Computed values

r2SCAN meta-GGA gives K2FeF4 in I4/mmm a total spin moment of 0.00 μB/formula unit.
HSE06 hybrid DFT predicts that RaSr2NiO5 in Immm has a total spin moment of 0.00 μB/formula unit.
r2SCANh predicts that monoclinic Ba2TiO4 has a total spin moment of 0.00 μB/formula unit.
r2SCAN meta-GGA gives LaRuIr2Si2 in Cmmm a total spin moment of 0.00 μB/formula unit.
r2SCAN meta-GGA gives ThMn2Si2 in I4/mmm a total spin moment of 0.00 μB/formula unit.
HSE06+D3 gives Cu2GeTeSe2 in Cmc21 a total spin moment of 0.00 μB/formula unit.
r2SCAN+U+rVV10 predicts that CrCl2F in Immm has a total spin moment of 0.00 μB/formula unit.
r2SCAN+rVV10 predicts that Ba2NH in R-3m has a total spin moment of 0.00 μB/formula unit.
r2SCAN meta-GGA gives Li2GeP2 in Fdd2 a total spin moment of 0.00 μB/formula unit.
r2SCAN meta-GGA predicts that LaNiSn2 in Cmcm has a total spin moment of 0.00 μB/formula unit.
r2SCAN meta-GGA predicts that LiSn2S4 in C2/m has a total spin moment of 0.00 μB/formula unit.
r2SCAN+rVV10 gives Na3TaSe2S2 in Fmm2 a total spin moment of 0.00 μB/formula unit.
LDA (VWN) gives FeSb2 in I4/mcm a total spin moment of 2.20 μB/formula unit.
r2SCAN meta-GGA predicts that K2Ca3Ge8 in P1 has a total spin moment of 0.00 μB/formula unit.
r2SCAN meta-GGA predicts that LiMnSe2 in P4/mmm has a total spin moment of 4.0 μB/formula unit.
DFT-LDA gives VTi2Pt2S10 in P-3m1 (remark: another spin order may be lower) a total spin moment of 0.99 μB/formula unit.
r2SCAN meta-GGA gives olivine-type LiScSiO4 a total spin moment of 0.00 μB/formula unit.
r2SCAN meta-GGA gives CuSF in P-1 a total spin moment of 0.00 μB/formula unit.
HSE06 hybrid DFT predicts that Ca3Cu2ZnAs3 in P-62m has a total spin moment of 0.00 μB/formula unit.
r2SCAN meta-GGA predicts that Cs2CdTcCl6 in Fm-3m has a total spin moment of 5.0 μB/formula unit.
HSE06 hybrid DFT predicts that pyrochlore Lu2Ti2O7 in Fd-3m has a total spin moment of 0.00 μB/formula unit.
r2SCAN meta-GGA predicts that Zr3Mn2Rh in P4/mmm has a total spin moment of 0.00 μB/formula unit.
r2SCAN meta-GGA gives SrCaSi2F12 in P2 a total spin moment of 0.00 μB/formula unit.
r2SCAN0 gives BaSi2O5 in C2/c a total spin moment of 0.00 μB/formula unit.